First-principles data

Within r2SCAN+rVV10, MgPd5Cd2 in I4/mmm is found to have a volume of the conventional unit cell of 253.3 Å³ and a number of formula units Z of 2.